Simulation summary

When GdCdGa [P63/mmc] is calculated with PBEsol+SOC, the density of states within about 0.2 eV of the Fermi level is 0.639 states/eV per atom, the largest spin moment on one atom is 6.856 μB and the largest orbital moment on one atom, in size is 0.064 μB.
When Gd₃Te₂Se [P3̄m1] is calculated with LDA (VWN) (remark: not the ground state), the density of states within about 0.2 eV of the Fermi level is 1.812 states/eV per atom, the spin polarisation near the Fermi level is -74.08 % and the largest spin moment on one atom is 6.759 μB.